With SevenNet-l3i5 (machine-learned potential), we obtain for tetragonal Zr5GaSn2 (101) (No. 140) (12.2 Å film) a surface formation energy of 1.3 J m⁻².
Calculations on L21 Rh2CuSn with r2SCAN, from the Fermi surface yield an average unscreened plasma frequency of 5.15 eV.